Simulation summary

## Ca5Ag2Au [I4/mcm]
r²SCAN results
elastic constant (C11): 54.9 GPa
elastic constant (C12): 26.3 GPa
elastic constant (C13): 29.7 GPa
elastic constant (C33): 41.5 GPa
elastic constant (C44): 15.9 GPa
elastic constant (C66): 13.8 GPa

## La5GaTe4 [I4/m]
r2SCAN+rVV10 results
elastic constant (C16): 22.5 GPa

## Zr2Pd2Al [C2/c]
r²SCAN results
elastic constant (C44): 40.6 GPa
elastic constant (C55): 37.0 GPa
elastic constant (C66): 54.7 GPa
elastic constant (C15): -19.5 GPa
elastic constant (C25): 5.8 GPa
elastic constant (C35): 6.4 GPa

## Sb2O2(Se2O5)(SeO3)2 [Pc]
r²SCAN results
elastic constant (C46): -9.0 GPa

## Mn2Ni3Ge [R-3m]
r²SCAN results
elastic constant (C11): 261 GPa
elastic constant (C12): 79.0 GPa
elastic constant (C13): 99.4 GPa
elastic constant (C33): 326 GPa
elastic constant (C44): 85.2 GPa
elastic constant (C14): 13.0 GPa

## NaPr2RuO6 [P2_1/c]
r²SCAN results
elastic constant (C11): 193 GPa
elastic constant (C12): 101 GPa
elastic constant (C13): 76.1 GPa
elastic constant (C22): 189 GPa
elastic constant (C23): 85.5 GPa
elastic constant (C33): 203 GPa

## MgPdPtCu [Pmmm]
r²SCAN results
elastic constant (C11): 161 GPa
elastic constant (C12): 146 GPa
elastic constant (C13): 145 GPa
elastic constant (C22): 217 GPa
elastic constant (C23): 104 GPa
elastic constant (C33): 219 GPa

## Ti2MnFePt2Al2 [P-4m2]
r²SCAN results
elastic constant (C11): 342 GPa
elastic constant (C12): 107 GPa
elastic constant (C13): 140 GPa
elastic constant (C33): 312 GPa
elastic constant (C44): 118 GPa
elastic constant (C66): 82.9 GPa

## La2ZnAl2 [C2/m]
r²SCAN results
elastic constant (C46): -1.1 GPa

## Bi4MgO8 [P-1]
r²SCAN results
elastic constant (C45): -7.1 GPa
elastic constant (C46): 6.5 GPa
elastic constant (C56): -0.5 GPa

## La4Si2O7Se3 [I4_1/amd]
r²SCAN results
elastic constant (C11): 185 GPa
elastic constant (C12): 71.1 GPa
elastic constant (C13): 66.0 GPa
elastic constant (C33): 174 GPa
elastic constant (C44): 36.8 GPa
elastic constant (C66): 52.7 GPa

## C12H8N2O6U [Cc]
r2SCAN+rVV10 results
elastic constant (C11): 35.8 GPa
elastic constant (C12): 9.2 GPa
elastic constant (C13): 13.2 GPa
elastic constant (C22): 17.4 GPa
elastic constant (C23): 10.8 GPa
elastic constant (C33): 42.2 GPa

## Ti2WGe6 [C222]
r²SCAN results
elastic constant (C44): 100 GPa
elastic constant (C55): 104 GPa
elastic constant (C66): 115 GPa

## Zn2TiON2 [Cmc2_1]
r²SCAN results
elastic constant (C11): 185 GPa
elastic constant (C12): 82.8 GPa
elastic constant (C13): 91.4 GPa
elastic constant (C22): 196 GPa
elastic constant (C23): 111 GPa
elastic constant (C33): 258 GPa

## barium monoferrite (BaFe2S4) [I4/m]
r²SCAN results
elastic constant (C16): -9.2 GPa

## Sr3GeP4 [Pnma]
r2SCAN+rVV10 results
elastic constant (C11): 86.5 GPa
elastic constant (C12): 34.8 GPa
elastic constant (C13): 16.5 GPa
elastic constant (C22): 99.6 GPa
elastic constant (C23): 25.3 GPa
elastic constant (C33): 91.9 GPa